{"compound": "LiCuTe", "space_group": "P4/nmm", "method": "hybrid DFT (HSE06)", "calculated E_g (direct) [eV]": 2.32, "calculated E_g^SOC [eV]": 1.79}
{"compound": "rock-salt YBi", "space_group": "Fm-3m", "method": "DFT (r2SCAN)", "ω_p [eV]": 2.1, "rms Fermi velocity √⟨v_F²⟩ [×10⁶ m/s]": 0.68, "logarithmic moment ω_ln of the Eliashberg function [meV]": 12, "λ-weighted rms phonon frequency √⟨ω²⟩ [meV]": 15, "Eliashberg function moment 2∫ω α²F(ω) dω [meV²]": 20, "median phonon energy weighted by α²F(ω)/ω [meV]": 17}
{"compound": "Pd₂Sr₄Ba", "space_group": "Ima2", "method": "DFT (r2SCAN)", "ρλ product along the least favorable axis [×10⁻¹⁶ Ω m²]": 77.3}
{"compound": "AgNi₂Sc₈", "space_group": "C2/m", "method": "DFT (r2SCAN)", "44 component of the elastic stiffness tensor in Voigt notation [GPa]": 33.5, "55 component of the elastic stiffness tensor in Voigt notation [GPa]": 27.2, "66 component of the elastic stiffness tensor in Voigt notation [GPa]": 17.0, "15 component of the elastic stiffness tensor in Voigt notation [GPa]": -4.2, "25 component of the elastic stiffness tensor in Voigt notation [GPa]": 6.8, "35 component of the elastic stiffness tensor in Voigt notation [GPa]": 3.5}